First-principles data

formula & space group & theory & result \\
\hline
barium trimolybdate & P2_1/c & r2SCAN & 46 component of the elastic stiffness tensor in Voigt notation -2.3 GPa \\
barium iron oxide (Ba2Fe3O8) & P-1 & r²SCAN+U & 44 component of the elastic stiffness tensor in Voigt notation 34.2 GPa; 55 component of the elastic stiffness tensor in Voigt notation 35.7 GPa; 66 component of the elastic stiffness tensor in Voigt notation 61.7 GPa; 14 component of the elastic stiffness tensor in Voigt notation -0.7 GPa; 15 component of the elastic stiffness tensor in Voigt notation 7.0 GPa; 16 component of the elastic stiffness tensor in Voigt notation 25.8 GPa \\
KHTeOF4 & P21 & r2SCAN & 46 component of the elastic stiffness tensor in Voigt notation -1.0 GPa \\
CaTi2O4-type iron(II) chromite & - & r²SCAN+U & 44 component of the elastic stiffness tensor in Voigt notation 82.2 GPa; 55 component of the elastic stiffness tensor in Voigt notation 46.7 GPa; 66 component of the elastic stiffness tensor in Voigt notation 109 GPa \\
V6WRh intermetallic & Cmmm & r2SCAN & 11 component of the elastic stiffness tensor in Voigt notation 385 GPa; 12 component of the elastic stiffness tensor in Voigt notation 151 GPa; 13 component of the elastic stiffness tensor in Voigt notation 149 GPa; 22 component of the elastic stiffness tensor in Voigt notation 306 GPa; 23 component of the elastic stiffness tensor in Voigt notation 222 GPa; 33 component of the elastic stiffness tensor in Voigt notation 311 GPa \\
tantalum(V) oxide & Pbam & r2SCAN & 44 component of the elastic stiffness tensor in Voigt notation 30.2 GPa; 55 component of the elastic stiffness tensor in Voigt notation 7.1 GPa; 66 component of the elastic stiffness tensor in Voigt notation 31.8 GPa \\
Cu10Zn4FeGe5S20 & C2 & r2SCAN & 46 component of the elastic stiffness tensor in Voigt notation 0.6 GPa \\
Tb4CoCd intermetallic & F-43m & r2SCAN & 11 component of the elastic stiffness tensor in Voigt notation 92.2 GPa; 12 component of the elastic stiffness tensor in Voigt notation 43.9 GPa; 44 component of the elastic stiffness tensor in Voigt notation 28.7 GPa \\
CsAsBrF3 & P-1 & r2SCAN & 45 component of the elastic stiffness tensor in Voigt notation -0.7 GPa; 46 component of the elastic stiffness tensor in Voigt notation -0.8 GPa; 56 component of the elastic stiffness tensor in Voigt notation 0.1 GPa \\
caesium hexachloroniobate(V) & C2/c & r²SCAN+rVV10 & 44 component of the elastic stiffness tensor in Voigt notation 8.0 GPa; 55 component of the elastic stiffness tensor in Voigt notation 9.5 GPa; 66 component of the elastic stiffness tensor in Voigt notation 8.0 GPa; 15 component of the elastic stiffness tensor in Voigt notation -2.6 GPa; 25 component of the elastic stiffness tensor in Voigt notation 3.2 GPa; 35 component of the elastic stiffness tensor in Voigt notation 0.7 GPa \\
Fe2Ni6Rh intermetallic & C2/m & r2SCAN & 46 component of the elastic stiffness tensor in Voigt notation 7.1 GPa \\
Ba2ThMg2Bi4 & C2/m & r²SCAN+rVV10 & 44 component of the elastic stiffness tensor in Voigt notation 19.1 GPa; 55 component of the elastic stiffness tensor in Voigt notation 22.4 GPa; 66 component of the elastic stiffness tensor in Voigt notation 26.6 GPa; 15 component of the elastic stiffness tensor in Voigt notation 2.9 GPa; 25 component of the elastic stiffness tensor in Voigt notation -1.4 GPa; 35 component of the elastic stiffness tensor in Voigt notation 0.5 GPa \\
Hf5Fe4Zn intermetallic & P4/mmm & r2SCAN & 11 component of the elastic stiffness tensor in Voigt notation 253 GPa; 12 component of the elastic stiffness tensor in Voigt notation 84.0 GPa; 13 component of the elastic stiffness tensor in Voigt notation 87.3 GPa; 33 component of the elastic stiffness tensor in Voigt notation 245 GPa; 44 component of the elastic stiffness tensor in Voigt notation 63.3 GPa; 66 component of the elastic stiffness tensor in Voigt notation 66.8 GPa \\
rhodium palladium germanide (Rh3PdGe4) & Pm & r2SCAN & 44 component of the elastic stiffness tensor in Voigt notation 80.3 GPa; 55 component of the elastic stiffness tensor in Voigt notation 93.5 GPa; 66 component of the elastic stiffness tensor in Voigt notation 90.0 GPa; 15 component of the elastic stiffness tensor in Voigt notation 0.2 GPa; 25 component of the elastic stiffness tensor in Voigt notation -0.2 GPa; 35 component of the elastic stiffness tensor in Voigt notation 3.9 GPa \\
Sc2AsO & R-3m & r2SCAN & 11 component of the elastic stiffness tensor in Voigt notation 189 GPa; 12 component of the elastic stiffness tensor in Voigt notation 84.8 GPa; 13 component of the elastic stiffness tensor in Voigt notation 83.9 GPa; 33 component of the elastic stiffness tensor in Voigt notation 213 GPa; 44 component of the elastic stiffness tensor in Voigt notation 92.8 GPa; 14 component of the elastic stiffness tensor in Voigt notation -8.3 GPa \\
orthorhombic perovskite CaCoO3 & Pnma & r²SCAN+U & 44 component of the elastic stiffness tensor in Voigt notation 81.0 GPa; 55 component of the elastic stiffness tensor in Voigt notation 64.8 GPa; 66 component of the elastic stiffness tensor in Voigt notation 78.9 GPa \\
CsCd(SCN)3 & P21/c & r2SCAN & 11 component of the elastic stiffness tensor in Voigt notation 36.3 GPa; 12 component of the elastic stiffness tensor in Voigt notation 10.8 GPa; 13 component of the elastic stiffness tensor in Voigt notation 4.1 GPa; 22 component of the elastic stiffness tensor in Voigt notation 19.0 GPa; 23 component of the elastic stiffness tensor in Voigt notation 6.9 GPa; 33 component of the elastic stiffness tensor in Voigt notation 15.8 GPa \\
BaBi3 intermetallic & Pm-3m & r²SCAN+rVV10 & 11 component of the elastic stiffness tensor in Voigt notation 61.0 GPa; 12 component of the elastic stiffness tensor in Voigt notation 37.2 GPa; 44 component of the elastic stiffness tensor in Voigt notation 23.7 GPa \\
Y5Ga2Al intermetallic & I4/mcm & r2SCAN & 11 component of the elastic stiffness tensor in Voigt notation 112 GPa; 12 component of the elastic stiffness tensor in Voigt notation 35.8 GPa; 13 component of the elastic stiffness tensor in Voigt notation 43.8 GPa; 33 component of the elastic stiffness tensor in Voigt notation 81.1 GPa; 44 component of the elastic stiffness tensor in Voigt notation 47.3 GPa; 66 component of the elastic stiffness tensor in Voigt notation 45.5 GPa \\
ZrNbCu & P4/nmm & r2SCAN & 11 component of the elastic stiffness tensor in Voigt notation 197 GPa; 12 component of the elastic stiffness tensor in Voigt notation 96.4 GPa; 13 component of the elastic stiffness tensor in Voigt notation 106 GPa; 33 component of the elastic stiffness tensor in Voigt notation 216 GPa; 44 component of the elastic stiffness tensor in Voigt notation 44.2 GPa; 66 component of the elastic stiffness tensor in Voigt notation 52.5 GPa \\
chromium tungsten oxide (CrWO4) & Cmmm & r²SCAN+U & 11 component of the elastic stiffness tensor in Voigt notation 554 GPa; 12 component of the elastic stiffness tensor in Voigt notation 32.8 GPa; 13 component of the elastic stiffness tensor in Voigt notation 150 GPa; 22 component of the elastic stiffness tensor in Voigt notation 443 GPa; 23 component of the elastic stiffness tensor in Voigt notation 188 GPa; 33 component of the elastic stiffness tensor in Voigt notation 494 GPa \\
KHSO5·H2O & C2/c & r²SCAN+rVV10 & 44 component of the elastic stiffness tensor in Voigt notation 13.6 GPa; 55 component of the elastic stiffness tensor in Voigt notation 11.3 GPa; 66 component of the elastic stiffness tensor in Voigt notation 11.5 GPa; 15 component of the elastic stiffness tensor in Voigt notation -1.1 GPa; 25 component of the elastic stiffness tensor in Voigt notation -2.2 GPa; 35 component of the elastic stiffness tensor in Voigt notation 6.7 GPa \\
V6Rh5Ir intermetallic & C2/m & r2SCAN & 11 component of the elastic stiffness tensor in Voigt notation 385 GPa; 12 component of the elastic stiffness tensor in Voigt notation 194 GPa; 13 component of the elastic stiffness tensor in Voigt notation 159 GPa; 22 component of the elastic stiffness tensor in Voigt notation 316 GPa; 23 component of the elastic stiffness tensor in Voigt notation 175 GPa; 33 component of the elastic stiffness tensor in Voigt notation 406 GPa \\
Zr3Cr2Mn7 intermetallic & R-3m & r2SCAN & 11 component of the elastic stiffness tensor in Voigt notation 205 GPa; 12 component of the elastic stiffness tensor in Voigt notation 31.2 GPa; 13 component of the elastic stiffness tensor in Voigt notation 26.1 GPa; 33 component of the elastic stiffness tensor in Voigt notation 168 GPa; 44 component of the elastic stiffness tensor in Voigt notation 59.5 GPa; 14 component of the elastic stiffness tensor in Voigt notation 1.1 GPa \\